Calculated properties

[r2SCAN meta-GGA] SrSb₂S₂ (C2/m): unit cell volume = 306.7 Å³, number of atoms in the cell = 10
[r2SCAN meta-GGA] Sc₁₁Pt₄Au₉ (Cmmm): unit cell volume = 905.3 Å³, number of atoms in the cell = 48
[DFT (PBE)] B2 NiGa: unit cell volume = 24.86 Å³, number of atoms in the cell = 2
[r2SCAN meta-GGA] Na₂BaMgI₆ (P2₁): unit cell volume = 753.8 Å³, number of atoms in the cell = 20
[r2SCAN meta-GGA] In₆Ga (Pbcm): unit cell volume = 722.7 Å³, number of formula units Z = 4, volume per atom = 25.81 Å³
[PET-MAD-S 1.6 (machine-learned potential)] tungsten trioxide (P2₁/c): unit cell volume = 212.7 Å³, number of atoms in the cell = 16
[DFT (PBE)] Cd₂Hg₂S₃Se (Pmm2): unit cell volume = 219.5 Å³, number of atoms in the cell = 8
[SevenNet-0+D3(BJ) (machine-learned potential)] double perovskite Ba₂ScNbO₆: unit cell volume (40 atoms) = 567.7 Å³
[r²SCAN+rVV10] Tl₄ZrS₄ (P-1): unit cell volume = 1185 Å³, number of formula units Z = 5, volume per atom = 26.34 Å³
[r2SCAN meta-GGA] Pb₂SiSe₄ (P2₁/c): unit cell volume = 838.0 Å³, number of atoms in the cell = 28
[r2SCAN meta-GGA] AlHf2O3 (Amm2): unit cell volume (Z = 26) = 2338 Å³, volume per atom = 14.99 Å³
[r2SCAN meta-GGA] ellisite (Tl3AsS3) (R3m): unit cell volume (hexagonal axes, 21 atoms) = 580.1 Å³, volume per atom = 27.62 Å³
[rVV10] cadmium cyanamide (C2/m): unit cell volume = 109.0 Å³, number of formula units Z = 2, volume per atom = 13.62 Å³
[TM] LuPdCuSn (F-43m): unit cell volume (Z = 4) = 280.1 Å³
[DFT (PBE)] SiGe₃N₄O₂ (P1): unit cell volume (10 atoms) = 137.0 Å³
[DFT (PBEsol)] Bi₂MnFeO₆ (R3): unit cell volume (hexagonal axes, 30 atoms) = 350.4 Å³, volume per atom = 11.68 Å³
[r2SCAN meta-GGA] Sr₂PdZn (R3m): unit cell volume (hexagonal axes) = 400.6 Å³, number of formula units Z = 3, volume per atom = 33.38 Å³
[r2SCAN meta-GGA] hafnium carbodiimide (Pn-3m): unit cell volume = 411.3 Å³, number of atoms in the cell = 14, volume per atom = 29.38 Å³
[PET-OMAD-S (machine-learned potential)] MgPb₄S₃Se₂ (I4/mmm): unit cell volume (Z = 2) = 511.5 Å³
[MS2] MoNiAl₂ (P4/mmm): unit cell volume (4 atoms) = 53.87 Å³
[DFT (PBEsol)] trichromium silicide (Pm-3n): unit cell volume = 89.04 Å³, number of atoms in the cell = 8
[GFN1-xTB (tight binding)] zirconium monosulfide (P4/nmm): unit cell volume (4 atoms) = 80.30 Å³
[r2SCAN meta-GGA] NbC (P-6m2): unit cell volume = 23.20 Å³, number of formula units Z = 1, volume per atom = 11.60 Å³
[HSE06 hybrid DFT] gold(III) oxide (Fdd2): unit cell volume (40 atoms) = 532.3 Å³
[PET-OMat-S (machine-learned potential)] Ti₅Ir (Cmmm): unit cell volume (Z = 2) = 192.7 Å³
[WC] Zr3Ti4N7 (C2/m): unit cell volume (28 atoms) = 295.3 Å³, volume per atom = 10.55 Å³
[r²SCAN+rVV10] Ba₃Zn₂P₄ (C2/m): unit cell volume (Z = 2) = 459.4 Å³
[HSE06 hybrid DFT] rhombohedral sodium azide: unit cell volume (hexagonal axes, Z = 3) = 178.4 Å³
[r²SCAN+rVV10] Ga3AsTeSe2 (Cm): unit cell volume = 353.5 Å³, number of formula units Z = 2
[DFT (PBEsol)] NbMo (Cmmm): unit cell volume (Z = 2) = 64.94 Å³
[DFT (PBEsol)] Mn₄FePtCo₄ (P4mm): unit cell volume = 115.2 Å³, number of formula units Z = 1
[rVV10] PdNiTe₄ (P2/m): unit cell volume (6 atoms) = 150.8 Å³